LaMnCoSi2 (P4/nmm) by DFT-r2SCAN => mass density 5.92 g cm⁻³, energy above the lowest-energy combination of other phases -5 meV/atom, energy of cohesion 4.89 eV/atom, electronic DOS g(EF) 0.51 per eV per atom